Computed values

[SevenNet-l3i5 (machine-learned potential)] Nb-Ni compound Nb₄Ni in Fmmm, No. 69 (remark: doubtful: it relaxed to a cell whose proportions differ from the given one's by over 8%): volume of the conventional unit cell (Z = 4) = 338.1 Å³
[SOGGA11] zirconium aluminum phosphide (Zr₃AlP) in Cmcm, No. 63: volume of the unit cell (Z = 4) = 423.0 Å³
[PET-MAD-S 1.6+D3(BJ) (machine-learned potential)] lead hafnium oxide in Amm2, No. 38: unit cell volume (10 atoms) = 142.1 Å³
[r²SCAN] Ca-Au-Zn compound Ca₂Au₅Zn₄ in Immm, No. 71: cell volume V (22 atoms) = 438.9 Å³
[SevenNet-l3i5 (machine-learned potential)] lithium silver arsenide (LiAg₂As) in Fm3̄m, No. 225: volume of the unit cell (Z = 4) = 276.7 Å³
[PBEsol] Y4Se3STe2 in C2: volume of the conventional unit cell = 608.5 Å³, number of formula units Z = 2
[r²SCAN] Nb-Pd-Au compound Nb₆PdAu in Pm3̄, No. 200: conventional cell volume (Z = 1) = 140.3 Å³
[GFN1-xTB (tight binding)] indium gallium nitride (InGa₃N₄) in Cm, No. 8: cell volume = 222.6 Å³, number of formula units Z = 2